Ba₂VO(PO₄)₂ (space group #15), (100) facet, top layer O, then O and Ba, from the bulk band edges by HSE06 -> E_vac − E_CBM 2.17 eV
MgTe (space group #166), free-standing 2D crystal, 4 layers by r2SCAN+D4 -> E_vac − E_CBM 3.10 eV
Zn₄OS₃ (space group #215), (100) facet, top layer half a layer of Zn, then OS, from the bulk band edges by r2SCAN -> E_vac − E_CBM 4.08 eV
perovskite CaPbO₃, (001) facet, 5.7 Å film by HSE06 -> E_vac − E_CBM 3.90 eV